Co2SbAs (Pmma) by DFT (r2SCAN) => states at the Fermi level 0.47 per eV per atom
BaAgGaF₆ (barium silver gallium fluoride) (P312) by DFT (r2SCAN) => energy above hull 51 meV/atom, cohesive energy 4.40 eV/atom, density 4.68 g/cm³
NaBeP (sodium beryllium phosphide) (P6̄m2) by r2SCAN+rVV10 => density 2.03 g/cm³, energy above competing phases 24 meV/atom, cohesive energy 3.41 eV/atom
K₆TlBr₈ (potassium thallium bromide) (P3̄1m) by r2SCAN+rVV10 shifted to the HSE06 gap => calculated onset above band gap 0.02 eV, onset of direct absorption at 10 per μm 0.81 eV, direct absorption at 589 nm 2.8 per μm, efficiency of an ideal solar cell 0.5 μm thick by direct absorption 9.9 %
LaAlBi₂ intermetallic (P6/mmm) by r2SCAN+rVV10 => formation energy -0.62 eV per atom
BaLaInSe4 (P21/m) by hybrid DFT (HSE06) => calculated band gap 1.94 eV
Ca₄AgBi intermetallic (C2/c) by DFT (r2SCAN) => volume 33.8 Å³ per atom
1L-BiOCl contacted by Mo (111) by r2SCAN+rVV10 with HSE06 band edges (remark: this method failed a lab check: a barrier's change between two contacts, against spectra) => hole barrier 4.119 eV
NaInGe2O6 (C2/c) by r2SCAN+rVV10 => formation energy -1.96 eV per atom
MnInCr2O6 (P1) by r2SCAN+U => largest spin moment within a sphere 3.41 μB
La₄FeOS₆ (Cm), 600 K by DFT (r2SCAN) => lattice thermal conductivity 0.52 W/(m K), isotopically pure lattice thermal conductivity 0.52 W/(m K), lattice thermal conductivity in 100 nm grains 0.50 W/(m K), lattice thermal diffusivity 0.29 mm²/s, isochoric heat capacity 1.78 MJ/(m³ K), heat capacity weighted anharmonic linewidth percent of frequency 7.2
hexagonal Re (0001)/GaSe (0001) [P6₃/mmc], lattice match 2 by r2SCAN+rVV10 (remark: this method failed a lab check: work of separation) => work of separation 1.00 J/m²
LaOCl on InSe by r2SCAN+rVV10 with HSE06 band edges (remark: this method failed a lab check: barrier for holes) => hole barrier from the lower sheet into the upper 1.60 eV
Ta₃AlC₂ MAX phase, (101̄0) face by DFT (r2SCAN) => adsorption energy of CO by r2SCAN -1.742 eV
AlGa₄PAs₄ (R3m) by PET-MAD-S 1.6 (machine-learned potential) => lowest optical phonon at the zone centre (negative if imaginary) 45.22 cm⁻¹
Ca₂SnTe₃ (calcium tin telluride) (Immm), -2% strain applied along the [010] axis by DFT (LDA) => energy relative to the unstrained cell 4.886 meV/atom, uniaxial stress, positive in tension -2.662 GPa
Na₄SrSi₂Te₆ (C2) by r2SCAN+rVV10 => field gradient Vzz (Sr) -0.48 ×10²¹ V/m², field gradient's asymmetry (Sr) 0.64, quadrupole coupling size (Sr) 3.56 MHz, highest NQR line (Sr) 0.573 MHz, field gradient Vzz (Si) -2.66 ×10²¹ V/m², field gradient's asymmetry (Si) 0.09
YCo₂Ga₂B (yttrium cobalt gallium boride) (P4/mmm) by DFT (r2SCAN) => plasma frequency 3.70 eV, rms Fermi velocity 4.49 ×10⁵ m/s, resistivity times mean free path 17.4 ×10⁻¹⁶ Ω m², lowest plasma frequency 2.97 eV, highest plasma frequency 4.01 eV, resistivity times mean free path along best axis 15.2 ×10⁻¹⁶ Ω m²
amorphous SiAlCaON (26.8 at.% Si, 6.6 at.% Al, 5.4 at.% Ca, 45.9 at.% O and 15.3 at.% N) by r2SCAN+rVV10 (remark: a learned potential made the glass; this method failed its lab check; its conductivities tend to be low) => Allen-Feldman thermal conductivity at 300 K 0.964 W/(m K), thermal diffusivity at 300 K 0.492 mm²/s
Mg₆HgO₇ (magnesium mercury oxide) (Immm) by DFT-PBEsol => mean electron effective mass 0.39 electron masses
Sr2ScAlSe5 (Cmc21), electrons by HSE06 + spin-orbit coupling => highest power factor over relaxation time (300 K) 4.4 ×10¹⁰ W/(m K² s), highest power factor over relaxation time (600 K) 11 ×10¹⁰ W/(m K² s), highest power factor over relaxation time (900 K) 17 ×10¹⁰ W/(m K² s)
KAlF₄ (potassium aluminum tetrafluoride) (P4/mmm), hole-type charge carriers by r2SCAN + spin-orbit coupling (remark: The holes are so heavy that they may hop rather than move in bands, which the calculation assumes) => Seebeck coefficient at 900 K (doping 1e+18 per cm³) 916 μV/K, Seebeck coefficient at 900 K (doping 1e+19 per cm³) 718 μV/K, Seebeck coefficient at 900 K (doping 1e+20 per cm³) 520 μV/K, Seebeck coefficient at 900 K (doping 1e+21 per cm³) 321 μV/K
AgCuGa₂Te₂Se₂ (C2) by HSE06 + spin-orbit coupling => undoped Seebeck coefficient with scattering by density of states (600 K) -895 μV/K, undoped Seebeck coefficient with scattering by density of states (900 K) -600 μV/K
WMo₂Se₂Te₄ (P6̄m2), ε_biax = -3% in the (0001) plane by r2SCAN+rVV10 => energy relative to the unstrained cell 26.02 meV/atom, mean in-plane stress, positive in tension -5.924 GPa
Pt3Au5 (Cmmm) by DFT (r2SCAN) => plasma frequency 6.38 eV, rms Fermi velocity 7.54 ×10⁵ m/s, resistivity times mean free path 9.78 ×10⁻¹⁶ Ω m², lowest plasma frequency 6.09 eV, highest plasma frequency 6.79 eV, resistivity times mean free path along best axis 8.78 ×10⁻¹⁶ Ω m²
GdSbTe3 (R3m) by hybrid DFT (HSE06) => calculated band gap 1.10 eV
Sc₂TeO₆ (scandium tellurate) (P4₂/mnm) by DFT (r2SCAN) => bulk modulus 189 GPa
V₂W₃Al intermetallic (C2/m) by DFT (r2SCAN) => wavelength (dip in reflectance) 480 nm, reflectance (dip in reflectance) 52 %
Na₃MnNp₂Te₆ (sodium manganese neptunium telluride) (C2/m) by r2SCAN+rVV10 => field gradient Vzz (Mn) 0.09 ×10²¹ V/m², field gradient's asymmetry (Mn) 0.41, quadrupole coupling size (Mn) 0.753 MHz, highest NQR line (Mn) 0.219 MHz
Ag₂PtO₄ (silver platinum oxide) (C2/m) by DFT (r2SCAN) => elastic constant (C46) -7.9 GPa
C₁₂H₉O₃PSe (R3c) by r2SCAN+rVV10 => mean Bader basin volume (C) 11.8 Å³, mean Bader basin volume (H) 6.2 Å³, mean Bader basin volume (P) 8.2 Å³, mean Bader basin volume (O) 14.4 Å³, mean Bader basin volume (Se) 39.0 Å³
KNbSI4 (C2) by hybrid DFT (HSE06) => net magnetic moment 0.00 μB per atom